Simulation summary

Q: What does DFT-r2SCAN give for Y₂Al (space group P6₃/mmc, No. 194)?
A: The net magnetic moment is 0.73 μB per formula unit.

Task: estimate the DFT-r2SCAN result for Pr4Ru3Rh12Hg9B8 (space group P6/mmm) (remark: 4f moments left out).
Answer: net magnetic moment 0.00 μB per formula unit